DFT results

InGaZnO4 [R3m] by DFT (r2SCAN) => E_f -1.91 eV per atom
hexagonal Ge6HfPd6 [P6/mmm] by DFT (LDA) (remark: doubtful: it includes the strain energy of another functional's geometry) => E_f -0.39 eV per atom
tetragonal ordered Nb2Se0.25S0.75 [I4mm] by r²SCAN+D3(BJ) => E_f -0.78 eV per atom
tetragonal Al4Co3Ru [P4/mmm] by MACE-MPA-0 (machine-learned potential) => E_f -0.61 eV per atom
orthorhombic Pt5Si2Sr [Immm] by DFT (r2SCAN) => E_f -0.87 eV per atom
orthorhombic CLaTi [Pmmn] by SG4 => E_f -0.43 eV per atom
orthorhombic Pd2SiSm [Pnma] by DFT (r2SCAN) => E_f -0.98 eV per atom
orthorhombic ordered ZnIn0.5Ga0.5 [Cmcm] by DFT (r2SCAN) => E_f 0.09 eV per atom
orthorhombic CrIrNi2 [Pmm2] by DFT (r2SCAN) => E_f -0.04 eV per atom
orthorhombic GaRh6Ti5 [Immm] by DFT (r2SCAN) => E_f -0.84 eV per atom
thenardite (Na2O4S) [Fddd] by DFT-PBEsol => E_f -1.88 eV per atom [experiment: formation enthalpy -1387 kJ/mol, or -2.054 eV/atom (thenardite)]
cubic CoGaIrZn [F-43m] by vdW-DF2 (remark: doubtful: it includes the strain energy of another functional's geometry) => E_f -0.06 eV per atom
monoclinic B3Cd4GdO10 [Cm] by DFT (r2SCAN) => E_f -2.23 eV per atom
tetragonal B2Eu3N3Rh2 [I4/mmm] by DFT (r2SCAN) => E_f -1.09 eV per atom
TaW3 [Cm] by DFT (r2SCAN) => E_f -0.08 eV per atom
La2GaAl2Si [P-6m2] by DFT (r2SCAN) => E_f -0.72 eV per atom